Calculated properties

1. MgTiCu4Al2 [#123]: r2SCAN meta-GGA average QTAIM charge of Mg 1.60 e, average QTAIM charge of Ti 1.34 e, average QTAIM charge of Cu -1.28 e, average QTAIM charge of Al 1.09 e
2. Zr5ScNbRh5 [#1], short dopant–dopant distance: MACE-MPA-0 (machine-learned potential) pair interaction energy E_int (negative values indicate attraction) -0.105 eV
3. ordered Ga0.75Al0.25P [#121], Cr_{Ga} center, site 2a: 0 0 0: r2SCAN with HSE06 band edges number of unpaired electrons in the +1 charge state 2, number of unpaired electrons in the 0 charge state 3, number of unpaired electrons in the -1 charge state 4, number of unpaired electrons in the -2 charge state 5
4. RbCdClF2 [#99]: r2SCAN meta-GGA splitting of the top two valence bands 0.00 eV
5. NbSiBi [#129]: r2SCAN+SOC volume 19.6 Å3/atom
6. Y5HfRh6 (015) [#71]: r2SCAN meta-GGA surface energy σ 1.44 J m-2
7. TiRh2Cu [#123]: r2SCAN meta-GGA interband ε_2 at 0.5 eV 41, interband ε_2 at 0.75 eV 33, interband ε_2 at 1 eV 29, interband ε_2 at 1.25 eV 26, interband ε_2 at 1.5 eV 34, interband ε_2 at 2 eV 45
8. Ta2Mo3 [#166]: r2SCAN meta-GGA unscreened free-carrier plasma energy ħω_p 6.26 eV, lowest principal unscreened plasma frequency 5.77 eV, lowest plasmon frequency 10.90 eV, solar absorptance α_s (opaque) 36 %, light transmittance τ_v of a 10 nm layer 17 %, spectral width of the hyperbolic regime 0.00 eV